PtNiLaSb2 in P4/nmm / r²SCAN / ħω_p (intraband, unscreened): 3.94 eV / smallest principal Drude plasma energy ħω_p: 3.31 eV / energy of the lowest-lying plasmon: 14.61 eV / localised surface plasmon Q factor (−ε_1/ε_2) for 633 nm light: 0.08 / total solar absorptance of an opaque surface: 45 % / fraction of daylight transmitted by a 10-nm-thick film: 30 %
Y4Mg3In in R-3m / r²SCAN / ħω_p (intraband, unscreened): 2.83 eV / energy of the lowest-lying plasmon: 11.84 eV / total solar absorptance of an opaque surface: 46 % / fraction of daylight transmitted by a 10-nm-thick film: 25 % / hyperbolic bandwidth: 0.00 eV / mean imaginary part of the interband dielectric function from 800 to 2500 nm: 22